Computed values

NiSc₂N₂ in I4/mmm | r2SCAN meta-GGA | closest Ni–N contact distance 1.87 Å | closest Sc–N contact distance 2.16 Å
ScCrO3 in Pnma | r2SCAN+U | Sc-projected mean phonon frequency 261 cm⁻¹ | Cr-projected mean phonon frequency 332 cm⁻¹ | O-projected mean phonon frequency 460 cm⁻¹
MoZn in I4/mmm | r2SCAN meta-GGA | lattice parameter a 4.462 Å | lattice parameter c 11.93 Å | volumetric mass density 9.027 g/cm³ | ⟨d_NN⟩ 2.650 Å | d_min(Zn–first shell) 2.652 Å | distance from zinc to the furthest atom in its first coordination sphere 3.157 Å
S in P21/c | HSE06+D3 | calculated VBM–CBM gap 3.52 eV; vs expt.: S (Fddd): band gap = 2.5 eV
A15 Nb₃Al in Pm3̄n | HSEsol | mean atomic volume 16.9 Å3/atom
wurtzite AlN in P63mc, Co on Al's site | HSE06 hybrid DFT | ZPL energy for electron capture by the 0 charge state 3.57 eV | E_rel (e⁻ capture at q = 0) 0.65 eV | mean phonon energy E_ph for capture of an electron by the 0 charge state 90 meV | HR factor S, lower limit (e⁻ capture, charge state 0) 7.2 | classical energy barrier to non-radiative electron capture by the defect in charge state 0 3.27 eV | peak photon energy emitted if electron capture by the 0 charge state is radiative 2.92 eV
Au₄Zn₂Al in I4/mmm | r2SCAN meta-GGA | formation energy from the elements -0.23 eV atom⁻¹
CuHg₂InS₄ in Pmn2₁ | r2SCAN meta-GGA | closest Cu–S contact distance 2.29 Å | closest In–S contact distance 2.49 Å | closest Hg–S contact distance 2.57 Å
Y₂S₃ in Ia3̄ | r2SCAN+rVV10 | energy above the convex hull 13 meV atom⁻¹ | atomization energy per atom 6.00 eV atom⁻¹ | volumetric mass density 3.59 g/cm³; vs expt.: Y2S3 (P21/m): cohesive energy = 5.91 eV per atom (heats of formation); Y2S3 (monoclinic, P21/m): density = 3.91 g/cm³
YGaS3 in Ama2, S vacancy, site 4b at 0.25 0.07 0.71 | r2SCAN+rVV10 with HSE06 band edges | 0–0 transition energy for hole capture starting from charge state 0 1.61 eV | relaxation energy for hole capture in charge state 0 1.30 eV | ⟨ħω⟩ (h⁺ capture, initial q = 0) 18 meV | lower limit of the Huang-Rhys parameter for hole capture at q = 0 71.5 | classical barrier height E_b for nonradiative h⁺ capture at q = 0 0.02 eV
Imm2 Cu2SnTe3(010) on I4/mmm Ca4Bi2O(001) | r2SCAN+rVV10 (remark: this method failed a lab check: work of separation) | separation work 0.440 J/m2
AgCuMgSnTe₄ in I4̄, +2% uniaxial strain along [001] | r2SCAN meta-GGA | lattice parameter a 6.317 Å | lattice parameter c 12.78 Å | volumetric mass density 5.370 g/cm³ | ⟨d_NN⟩ 2.666 Å | d_min(Te–first shell) 2.583 Å | distance from tellurium to the furthest atom in its first coordination sphere 2.822 Å
SrIn2Sn2 in P-3m1 | r2SCAN meta-GGA | closest In–Sn contact distance 2.91 Å | closest Sr–Sn contact distance 3.41 Å
Ca₅V₃O₁₂F in P1̄ | r2SCAN meta-GGA | specific isochoric heat capacity c_v at T = 298 K 0.708 J g⁻¹ K⁻¹
Tl2BeGeTe4 in I-42m | HSE06 hybrid DFT | calculated minimum direct energy gap 0.79 eV | calculated SOC-corrected band gap 0.58 eV | calculated E_g^dir (with SOC) 0.61 eV
Nd₃Si₂O₈Cl in C2/c | r2SCAN meta-GGA | u_rms(Nd) along a at 298 K 0.075 Å | b-axis RMS displacement of Nd at 298 K 0.073 Å | rms displacement of Nd along c at 298 K 0.068 Å | u_rms(Si) along a at 298 K 0.071 Å | b-axis RMS displacement of Si at 298 K 0.065 Å | rms displacement of Si along c at 298 K 0.061 Å
ScAl₂N₃ in P3m1 | HSE12 | calculated VBM–CBM gap 4.50 eV
TlPm(SO₄)₂ in C2/m | r2SCAN meta-GGA | electron effective mass m_n* (density of states) 0.90 mₑ | conduction band effective density of states N_c at 300 K 2.1e+19 cm⁻³ | ΔE to next CB 0.10 eV | hole eff. mass 3.5 mₑ | density-of-states mass m_d* for holes 5.5 mₑ | effective DOS N_v (T = 300 K) 3.3e+20 cm⁻³
RhPd₉Pt₂ in P4/mmm | r2SCAN meta-GGA | resistivity–mean free path product along the worst axis 7.47 ×10⁻¹⁶ Ω m² | spin polarisation of the current 14 %
ZrAl₃ (001) on RuSi (110) | r2SCAN+rVV10 (remark: this method failed a lab check: work of separation) | separation work 3.21 J/m2
(100) half-Heusler MgPtSb surface | r2SCAN meta-GGA | E_surf 1.13 J/m2
Sc3Ni20B6 in Fm-3m | r2SCAN meta-GGA | plasma frequency 2.68 eV | root-mean-square Fermi velocity 2.15 ×10⁵ m/s | ρλ 16.1 ×10⁻¹⁶ Ω m²
VCr₃ in P4/mmm | r2SCAN + SOC | magnetocrystalline anisotropy K 0.077 MJ/m³ | E_MAE 0.0062 meV per magnetic atom | spin contribution to the magnetization 0.13 T
C₁₄H₁₀CdN₁₂S₂ in C2/c | r2SCAN+rVV10 | energy above the convex hull 268 meV atom⁻¹ | atomization energy per atom 4.96 eV atom⁻¹ | volumetric mass density 1.88 g/cm³